Computed values

Q: What does r²SCAN give for YSc2Al in #71 (remark: metallic, and in good metals electrons carry most of the heat)?
A: The bulk-to-shear modulus ratio is 1.46, the longitudinal speed of sound is 5.75 km s⁻¹, the shear sound velocity is 3.44 km s⁻¹, the average acoustic velocity is 3.81 km s⁻¹, the Debye temperature (ΘD) is 391 K and the theoretical minimum κL is 0.84 W m-1 K-1.

Q: What does r²SCAN give for Ag2In4Ga in #12 (remark: metallic, and in good metals electrons carry most of the heat)?
A: The bulk-to-shear modulus ratio is 3.81, the longitudinal speed of sound is 3.08 km s⁻¹, the shear sound velocity is 1.36 km s⁻¹, the average acoustic velocity is 1.53 km s⁻¹, the Debye temperature (ΘD) is 161 K and the theoretical minimum κL is 0.40 W m-1 K-1.

Q: What does r²SCAN give for CaMgPt2Si2 in P-3m1 (remark: metallic, and in good metals electrons carry most of the heat)?
A: The bulk-to-shear modulus ratio is 2.26, the longitudinal speed of sound is 4.58 km s⁻¹, the shear sound velocity is 2.42 km s⁻¹, the average acoustic velocity is 2.70 km s⁻¹, the Debye temperature (ΘD) is 307 K and the theoretical minimum κL is 0.76 W m-1 K-1.

Q: What does r²SCAN give for Sc6SiAs2Se3 in #12 (remark: metallic, and in good metals electrons carry most of the heat)?
A: The bulk-to-shear modulus ratio is 1.48, the longitudinal speed of sound is 5.96 km s⁻¹, the shear sound velocity is 3.55 km s⁻¹, the average acoustic velocity is 3.93 km s⁻¹, the Debye temperature (ΘD) is 427 K and the theoretical minimum κL is 0.97 W m-1 K-1.

Task: estimate the r²SCAN result for BaAgF6 in #2.
Answer: bulk-to-shear modulus ratio 1.92, longitudinal speed of sound 3.72 km s⁻¹, shear sound velocity 2.06 km s⁻¹, average acoustic velocity 2.30 km s⁻¹, Debye temperature (ΘD) 281 K and theoretical minimum κL 0.74 W m-1 K-1

Q: What does r²SCAN give for La3Rh8Pd in #166 (remark: metallic, and in good metals electrons carry most of the heat)?
A: The bulk-to-shear modulus ratio is 3.64, the longitudinal speed of sound is 4.50 km s⁻¹, the shear sound velocity is 2.02 km s⁻¹, the average acoustic velocity is 2.28 km s⁻¹, the Debye temperature (ΘD) is 257 K and the theoretical minimum κL is 0.69 W m-1 K-1.

Task: estimate the r²SCAN result for Li2Ti2CoIrSi2 in #115.
Answer: bulk-to-shear modulus ratio 1.60, longitudinal speed of sound 6.72 km s⁻¹, shear sound velocity 3.92 km s⁻¹, average acoustic velocity 4.35 km s⁻¹, Debye temperature (ΘD) 560 K and theoretical minimum κL 1.5 W m-1 K-1

Task: estimate the r²SCAN result for La2YAl in #123 (remark: metallic, and in good metals electrons carry most of the heat).
Answer: bulk-to-shear modulus ratio 1.36, longitudinal speed of sound 3.89 km s⁻¹, shear sound velocity 2.37 km s⁻¹, average acoustic velocity 2.62 km s⁻¹, Debye temperature (ΘD) 252 K and theoretical minimum κL 0.50 W m-1 K-1

Q: What does r²SCAN give for ZnSeO4 in #62?
A: The bulk-to-shear modulus ratio is 2.04, the longitudinal speed of sound is 4.98 km s⁻¹, the shear sound velocity is 2.71 km s⁻¹, the average acoustic velocity is 3.03 km s⁻¹, the Debye temperature (ΘD) is 389 K and the theoretical minimum κL is 1.1 W m-1 K-1.

Q: What does r²SCAN give for Y3Mg3Ir2Au in P-62m (remark: metallic, and in good metals electrons carry most of the heat)?
A: The bulk-to-shear modulus ratio is 2.76, the longitudinal speed of sound is 4.11 km s⁻¹, the shear sound velocity is 2.03 km s⁻¹, the average acoustic velocity is 2.28 km s⁻¹, the Debye temperature (ΘD) is 246 K and the theoretical minimum κL is 0.60 W m-1 K-1.

Task: estimate the r²SCAN result for Ca4AgAuN2 in #38.
Answer: bulk-to-shear modulus ratio 1.73, longitudinal speed of sound 4.56 km s⁻¹, shear sound velocity 2.61 km s⁻¹, average acoustic velocity 2.90 km s⁻¹, Debye temperature (ΘD) 318 K and theoretical minimum κL 0.74 W m-1 K-1

Task: estimate the r²SCAN result for NbGa in I41/amd (remark: metallic, and in good metals electrons carry most of the heat).
Answer: bulk-to-shear modulus ratio 2.16, longitudinal speed of sound 5.76 km s⁻¹, shear sound velocity 3.08 km s⁻¹, average acoustic velocity 3.44 km s⁻¹, Debye temperature (ΘD) 402 K and theoretical minimum κL 1.0 W m-1 K-1